Calculated properties

At the r²SCAN level, PdFe3 (Fm-3m) shows a unit cell volume of 206.2 Å³, a number of atoms in the cell of 16 and a volume per atom of 12.89 Å³.
According to AM05, Zn2CuBa (Cmcm) has a volume of the unit cell (Z = 4) of 347.8 Å³.
According to GGA-PBEsol, TiSiC2 (Pmc21) has a volume of the unit cell (Z = 2) of 88.28 Å³ and a volume per atom of 11.03 Å³.
At the r2SCAN+rVV10 level, InKFr2As2 (Ibam) shows a cell volume V of 883.0 Å³ and a number of formula units Z of 4.
At the revPBE+D3(BJ) level, strontium selenate (F-43m) shows a cell volume V (Z = 4) of 434.5 Å³.
At the Stillinger-Weber (force field) level, Zn2SSe (P-4m2) shows a cell volume (4 atoms) of 85.91 Å³.
According to r²SCAN, Zn2IrMg2 (C2/c) has a unit cell volume of 310.4 Å³ and a number of formula units Z of 4.
At the r²SCAN level, Rh2BaB2 (I4/mmm) shows a cell volume (Z = 2) of 174.9 Å³.
According to r²SCAN, Co2KSeS (I4mm) has a cell volume V of 195.9 Å³ and a number of formula units Z of 2.
According to GGA-PBE, Al3SbP2As2 (Fmm2) has a volume of the unit cell (32 atoms) of 776.4 Å³ and a volume per atom of 24.26 Å³.
At the HSE level, TaTiC (R3m) shows a unit cell volume (hexagonal axes) of 120.6 Å³, a number of atoms in the cell of 9 and a volume per atom of 13.40 Å³.
According to GGA-PBEsol, SmKSe2 (R-3m) has a conventional cell volume (hexagonal axes, 12 atoms) of 355.3 Å³.
According to r²SCAN, LaSbF8 (P21/m) has a cell volume V of 306.6 Å³, a number of atoms in the cell of 20 and a volume per atom of 15.33 Å³.
According to r²SCAN, Sr3LaScN4 (Cm) has a unit cell volume of 349.9 Å³ and a number of formula units Z of 2.
According to LDA, InNa2I3 (Immm) has a conventional cell volume (Z = 2) of 406.7 Å³ and a volume per atom of 33.90 Å³.
At the HSE level, Ga2Mg2Te2S3 (P-3m1) shows a volume of the unit cell (9 atoms) of 226.7 Å³.
At the r2SCAN-L level, Sc6O6SeS2 (P-31m) shows a unit cell volume of 206.7 Å³ and a number of formula units Z of 1.
At the r²SCAN level, Mo2TiHf3C4N2 (C2) shows a unit cell volume (24 atoms) of 268.7 Å³.
According to PET-OMat-S (machine-learned potential), Al6AgBa (P4/mmm) has a volume of the conventional unit cell of 175.6 Å³ and a number of atoms in the cell of 8.
At the r²SCAN level, Pd4Si (Fdd2) shows a volume of the unit cell (40 atoms) of 608.8 Å³.
According to rev-vdW-DF2, CdSiSe2 (P-6m2) has a unit cell volume of 210.5 Å³ and a number of formula units Z of 2.
At the PET-OMat-S (machine-learned potential) level, Sn2AuCu2Ag (I4mm) shows a unit-cell volume (Z = 2) of 224.8 Å³ and a volume per atom of 18.73 Å³.
According to r²SCAN, BaGeOsO6 (P312) has a unit-cell volume (Z = 1) of 129.8 Å³.
According to r²SCAN, VNiPt6 (Pm) has a volume of the unit cell (Z = 1) of 116.8 Å³ and a volume per atom of 14.60 Å³.